We ran r²SCAN+U on Ni2AlO2(BO3) (space group Pbam) and found that its energy above hull is 0.0 meV/atom and its density is 4.87 g/cm³. When Ni2AlO2(BO3) (Pbam) is measured, the density is 4.65 g/cm³ (X-ray density, X-ray diffraction).

We ran DFT-r2SCAN on ordered Mg0.5Zn0.5Al2 (space group Cmc2_1) and found that its mean Bader charge (Mg) is 1.55 e, its mean Bader charge (Zn) is -0.78 e and its mean Bader charge (Al) is -0.19 e.